| Formula | Symmetry | Method | Convex hull distance ΔE_hull [meV atom⁻¹] | Cohesive energy [eV per atom] | Electronic DOS g(EF) [per eV per atom] | Unrenormalised electronic heat capacity coefficient [mJ/(mol K²)] | ρ [g cm⁻³] | Formation energy with SOC [eV per atom] |
|---|---|---|---|---|---|---|---|---|
| TiPtAl | P-62c | DFT-r2SCAN | 0.0 | 5.65 | 0.43 | 3.03 | 9.43 | -0.995 |
| IrNi5Co2 | Immm, #71 | DFT-r2SCAN | 92 | 4.91 | 1.12 | 21.04 | 11.19 | 0.070 |